Co₂SbTe in P6̄m2, No. 187 was studied in r²SCAN, where its unit cell volume (Z = 1) equals 73.08 Å³ and its volume per atom equals 18.27 Å³.

Within r²SCAN, EuTaO4 in C2/c is found to have a unit cell volume (24 atoms) of 305.0 Å³.

Within PBE, fcc copper is found to have a unit cell volume of 48.68 Å³, a number of atoms in the cell of 4 and a volume per atom of 12.17 Å³.

Within rev-vdW-DF2, SbBPAs in R3m, No. 160 is found to have a unit cell volume (hexagonal axes, 12 atoms) of 224.1 Å³ and a volume per atom of 18.67 Å³.